Simulation summary

CaMg3H4N4 (P2) / vdW-DF-cx / volume of the conventional unit cell (Z = 1) 125.9 Å³
Co-Ir-Pd compound CoIr2Pd2 (I4/mmm) / optPBE-vdW / volume of the conventional unit cell 141.9 Å³ / number of atoms in the cell 10
potassium calcium phosphide KCaP (P4/nmm) / GGA-PBEsol / volume of the conventional unit cell (Z = 2) 181.9 Å³
Zr-Fe-Ru-Co compound Zr2FeRuCo8 (P-4m2) / MACE-MPA-0 (machine-learned potential) / volume of the conventional unit cell (Z = 1) 155.8 Å³
C4H7N3S2 (P21/c) / r2SCAN+rVV10 (remark: doubtful: the cells may differ in a second way, such as a distortion that only some of them made, so their differences needn't come from the stated change) / volume of the conventional unit cell (64 atoms) 676.9 Å³
CsCa2Cl5 (P-1) / r2SCAN+rVV10 / volume of the conventional unit cell 563.7 Å³ / number of atoms in the cell 16 / volume per atom 35.23 Å³
lanthanum iron sulfide LaFeS3 (Pnma) / GGA-PBEsol / volume of the conventional unit cell (20 atoms) 372.2 Å³
Zr-Co-Ag compound Zr2CoAg (Amm2) / PET-OMat-S (machine-learned potential) / volume of the conventional unit cell (Z = 2) 148.7 Å³